Computed values

MnFeSc2O6 (space group P31m) by DFT (r2SCAN) → atomic volume 11.0 Å3/atom
K2UO4 (potassium uranium oxide) (space group I4/mmm), O_i center, under the most favorable growth conditions for the defect by r2SCAN with HSE06 band edges (remark: further charges may be stable) → formation energy in the 0 charge state with the Fermi level at the valence band maximum 1.70 eV, formation energy in the -1 charge state with the Fermi level at the valence band maximum 5.20 eV, formation energy in the -2 charge state with the Fermi level at the valence band maximum 7.64 eV
double perovskite Sr2CeIrO6 by DFT (r2SCAN) → Ir–O nearest-neighbor distance 1.98 Å, Ce–O nearest-neighbor distance 2.20 Å, Sr–O nearest-neighbor distance 2.56 Å
Sr5Mn2N6 (strontium manganese nitride) (space group C2/c) by DFT (r2SCAN) → ΔE to next VB (same spin) 0.00 eV